Compound & Space group & Method & Electronic heat capacity coefficient γ [mJ/(mol K²)] \\
\hline
Co2 Ge1 La1 P1 & I4mm, tetragonal & PBEsol+DMFT & 36.550 \\